We ran r2SCAN on EuGe (space group Cmcm) and found that its interband ε2 (0.5 eV) is 22, its interband ε2 (0.75 eV) is 16, its interband ε2 (1 eV) is 12, its interband ε2 (1.25 eV) is 9.1, its interband ε2 (1.5 eV) is 8.7 and its interband ε2 (2 eV) is 9.5.
We ran r2SCAN on Zr4AuZn5 (space group C2/m) and found that its mean Bader charge (Zr) is 1.23 e, its mean Bader charge (Au) is -1.26 e and its mean Bader charge (Zn) is -0.74 e.